Simulation summary

At the DFT-PBEsol level, OPb<sub>3</sub>Sn (space group No. 221) shows a unit cell volume (5 atoms) of 124.8 Å³.
According to SevenNet-0 (machine-learned potential), ilmenite magnesium titanate has a unit cell volume (hexagonal axes) of 316.4 Å³ and a number of formula units Z of 6.
According to DFT-HSE06, CrPdPt<sub>4</sub> (space group No. 47) has a unit cell volume (Z = 1) of 89.94 Å³.
At the DFT-PBEsol level, Zr3NbSb2As2 (space group P-6m2) shows a unit cell volume (Z = 2) of 338.2 Å³.
At the HISS level, AsCuNa<sub>2</sub>Te<sub>4</sub> (space group No. 121) shows a unit cell volume (Z = 2) of 536.1 Å³.
According to DFT-PBEsol, BePSb<sub>3</sub>Sn<sub>2</sub>Zn (space group No. 1) has a unit cell volume of 215.1 Å³ and a number of atoms in the cell of 8.
At the DFT-HSE06 level, CuScSe<sub>2</sub> (space group No. 156) shows a unit cell volume of 84.98 Å³ and a number of atoms in the cell of 4.
At the r²SCAN+U level, AlLa<sub>2</sub>O<sub>6</sub>V (space group No. 14) shows a unit cell volume of 231.0 Å³ and a number of formula units Z of 2.
At the MACE-MPA-0 (machine-learned potential) level, MgO<sub>2</sub>Sn (space group No. 11) shows a unit cell volume of 132.7 Å³ and a number of formula units Z of 2.
At the PBE+D3(BJ) level, Nb<sub>2</sub>Se<sub>7</sub>TeW<sub>2</sub> (space group No. 156) shows a unit cell volume of 252.1 Å³ and a number of formula units Z of 1.
According to PET-OMat-S (machine-learned potential), C<sub>2</sub>N<sub>2</sub>Nb<sub>3</sub>W (space group No. 25) has a unit cell volume (Z = 1) of 88.88 Å³ and a volume per atom of 11.11 Å³.
At the r²SCAN+rVV10 level, GeSe (space group Pmma) shows a unit cell volume of 115.0 Å³ and a number of atoms in the cell of 4.
According to DFT-r2SCAN, Bi<sub>2</sub>NaO<sub>6</sub>Ta (space group No. 146) has a unit cell volume (hexagonal axes, Z = 3) of 429.7 Å³ and a volume per atom of 14.32 Å³.
At the DFT-r2SCAN level, Y5ScSiSe3S2 (space group Cm) shows a unit cell volume of 545.3 Å³, a number of atoms in the cell of 24 and a volume per atom of 22.72 Å³.
According to DFT-r2SCAN, F<sub>5</sub>MgRbTl<sub>2</sub> (space group No. 71) has a unit cell volume (Z = 2) of 322.2 Å³.
At the DFT-PBE level, CuY<sub>2</sub>Zn (space group No. 225) shows a unit cell volume of 351.1 Å³ and a number of atoms in the cell of 16.